Computed values

Compound & Symmetry & Functional & Result \\
\hline
Al$_{3}$NaCs$_{2}$F$_{12}$ & R$\bar{3}$m, no. 166 & r²SCAN & abs(C$_{Q}$) for Na 0.218 MHz; position of the highest-frequency peak in the sodium NQR spectrum 0.109 MHz; electric field gradient V$_{zz}$ at Al -2.78 ×10²¹ V/m²; aluminum electric field gradient (EFG) asymmetry parameter 0.04; abs(C$_{Q}$) for Al 9.85 MHz; position of the highest-frequency peak in the aluminum NQR spectrum 2.95 MHz \\
Ni8ZnGe2 & Immm & r²SCAN & abs(C$_{Q}$) for Ge 7.80 MHz; position of the highest-frequency peak in the germanium NQR spectrum 1.23 MHz \\
Ba3CaRu2O9 & P63/mmc & r²SCAN & abs(C$_{Q}$) for Ru 3.35 MHz; position of the highest-frequency peak in the ruthenium NQR spectrum 1.01 MHz \\
C$_{10}$H$_{10}$ClFN$_{2}$OS & P$\bar{1}$, no. 2 & r²SCAN+rVV10 & abs(C$_{Q}$) for S 33.7 MHz; position of the highest-frequency peak in the sulfur NQR spectrum 18.6 MHz; electric field gradient V$_{zz}$ at Cl 34.7 ×10²¹ V/m²; chlorine electric field gradient (EFG) asymmetry parameter 0.03; abs(C$_{Q}$) for Cl 68.5 MHz; position of the highest-frequency peak in the chlorine NQR spectrum 34.3 MHz \\
SnBe$_{2}$Sr$_{2}$O$_{6}$ & R$\bar{3}$m, no. 166 & r²SCAN & abs(C$_{Q}$) for Be 1.68 MHz; position of the highest-frequency peak in the beryllium NQR spectrum 0.842 MHz; electric field gradient V$_{zz}$ at Sn -3.18 ×10²¹ V/m²; tin electric field gradient (EFG) asymmetry parameter 0.00; electric field gradient V$_{zz}$ at O 5.22 ×10²¹ V/m²; oxygen electric field gradient (EFG) asymmetry parameter 0.56 \\
Pd6CuIn & P4/mmm & r²SCAN & abs(C$_{Q}$) for In 15.9 MHz; position of the highest-frequency peak in the indium NQR spectrum 2.65 MHz \\
CoGdB$_{4}$ & Pbam, no. 55 & r²SCAN & abs(C$_{Q}$) for Co 58.8 MHz; position of the highest-frequency peak in the cobalt NQR spectrum 12.4 MHz \\
InPd$_{2}$BaSb & P4/nmm, no. 129 & r²SCAN+rVV10 & abs(C$_{Q}$) for In 105 MHz; position of the highest-frequency peak in the indium NQR spectrum 17.4 MHz; electric field gradient V$_{zz}$ at Sb -20.0 ×10²¹ V/m²; antimony electric field gradient (EFG) asymmetry parameter 0.00; abs(C$_{Q}$) for Sb 263 MHz; position of the highest-frequency peak in the antimony NQR spectrum 78.8 MHz \\